CaMnOSe in Pnma | r²SCAN shifted to the HSE06 gap | refractive index along the a axis at 589 nm: 2.28 | refractive index along the b axis at 589 nm: 2.43 | refractive index n_c at 589 nm: 2.30
K2Cu2US4 in C2/m | r²SCAN shifted to the HSE06 gap | RI (λ = 589 nm, ⊥ ab plane): 2.23 | refractive index along the a axis at 589 nm: 2.64 | refractive index along the b axis at 589 nm: 2.75
Bi6AtO12 in R-3 | r²SCAN+rVV10 shifted to the HSE06 gap | RI at 589 nm (polarization ⊥ c): 2.36 | refractive index n_c at 589 nm: 2.41
Cs3AsTe3 in C2/m | r²SCAN+rVV10 shifted to the HSE06 gap | refractive index at 589 nm at 33° to the c axis: 2.26 | refractive index along the b axis at 589 nm: 2.59 | n(589 nm) at 38° from the a axis: 2.84
Mn2PdI6 in P-31m | r²SCAN+U+rVV10 shifted to the HSE06 gap | RI at 589 nm (polarization ⊥ c): 3.03 | refractive index n_c at 589 nm: 2.04
Tl2GaTiCl6 in P-1 | r²SCAN+U+rVV10 shifted to the HSE06 gap | n(589 nm) at 22° from the b axis: 2.12 | n(589 nm) at 52° from the a axis: 2.16 | refractive index at 589 nm at 56° to the c axis: 2.17
BeSb2 in C2/c | r²SCAN+rVV10 shifted to the HSE06 gap | n(589 nm) at 41° from the a axis: 4.38 | refractive index along the b axis at 589 nm: 4.37 | refractive index at 589 nm at 22° to the c axis: 4.49
RbK3(SeO3)2 in P-3 | r²SCAN shifted to the HSE06 gap | RI at 589 nm (polarization ⊥ c): 1.69 | refractive index n_c at 589 nm: 1.58
KCuRhF6 in Imma | r²SCAN shifted to the HSE06 gap | refractive index along the a axis at 589 nm: 1.64 | refractive index along the b axis at 589 nm: 1.62 | refractive index n_c at 589 nm: 1.61
C16H16N2O3 in P-1 | r²SCAN+rVV10 shifted to the HSE06 gap | refractive index at 589 nm at 51° to the c axis: 1.62 | n(589 nm) at 38° from the a axis: 1.97 | n(589 nm) at 51° from the b axis: 2.21
BeSeO3·H2O in P2_12_12_1 | r²SCAN shifted to the HSE06 gap | refractive index along the a axis at 589 nm: 1.65 | refractive index along the b axis at 589 nm: 1.76 | refractive index n_c at 589 nm: 1.75
CuCo2Cl6 in C2/c | r²SCAN+U+rVV10 shifted to the HSE06 gap | refractive index along the b axis at 589 nm: 1.89 | refractive index at 589 nm at 7° to the c axis: 1.95 | refractive index at 589 nm nearly parallel to a*: 2.16
AuAsO4 in I-4 | r²SCAN shifted to the HSE06 gap | RI at 589 nm (polarization ⊥ c): 2.30 | refractive index n_c at 589 nm: 1.88
NbS2ICl in P-1 | r²SCAN+rVV10 shifted to the HSE06 gap | refractive index at 589 nm at 11° to the c axis: 2.53 | n(589 nm) at 39° from the a axis: 2.70 | n(589 nm) at 9° from the b axis: 2.85
Hg2SnS2Br2 in P2_1/c | r²SCAN+rVV10 shifted to the HSE06 gap | refractive index at 589 nm at 15° to the c axis: 2.60 | refractive index along the b axis at 589 nm: 2.68 | n(589 nm) at 19° from the a axis: 2.69
C4H12Br4PtS2 in P2_1/c | r²SCAN+rVV10 shifted to the HSE06 gap | n(589 nm) at 33° from the a axis: 2.12 | refractive index along the b axis at 589 nm: 2.17 | refractive index at 589 nm at 12° to the c axis: 2.24